We ran r2SCAN meta-GGA on BaFeF₄ (Cmc2₁, #36) and found that its unit cell volume is 362.9 Å³ and its number of atoms in the cell is 24.

When CaTi₂Ir₂ (I4/mmm, #139) is calculated with r2SCAN meta-GGA, the conventional cell volume (Z = 2) is 193.8 Å³.

We ran r2SCAN meta-GGA on NbVN₂ (Pmm2, #25) and found that its volume of the unit cell (Z = 1) is 38.98 Å³.

When Lu₂O₃ (P4̄m2, #115) is calculated with SevenNet-l3i5 (machine-learned potential), the conventional cell volume (5 atoms) is 73.60 Å³.

When Nb₂RuNi (P4/mmm, #123) is calculated with r2SCAN+rVV10, the conventional cell volume is 59.04 Å³ and the number of formula units Z is 1.

We ran r2SCAN+rVV10 on AgCdAlTe₃ (P4̄, #81) and found that its cell volume V is 758.9 Å³ and its number of atoms in the cell is 24.

We ran DFT (PBEsol) on YInO₃ (R32, #155) and found that its unit cell volume (hexagonal axes) is 408.3 Å³, its number of formula units Z is 6 and its volume per atom is 13.61 Å³.

When TlNbO₄ (P2/c, #13) is calculated with r2SCAN meta-GGA, the unit cell volume is 154.0 Å³ and the number of formula units Z is 2.

We ran MACE-MPA-0 (machine-learned potential) on LaBiScAlO₆ (P4₂/m, #84) and found that its unit-cell volume is 244.7 Å³, its number of formula units Z is 2 and its volume per atom is 12.23 Å³.

We ran DFT (PBEsol) on BaSrP₂O₆ (Cm, #8) and found that its unit cell volume is 302.6 Å³ and its number of atoms in the cell is 20.

We ran PET-OMat-S (machine-learned potential) on Mg3Y3PtCu2 (P-62m) and found that its volume of the unit cell is 193.4 Å³ and its number of atoms in the cell is 9.

We ran RPBE on CuBiF₄ (Cmmm, #65) (remark: doubtful: it relaxed to a cell whose proportions differ from the given one's by over 8%) and found that its volume of the unit cell (Z = 2) is 200.8 Å³.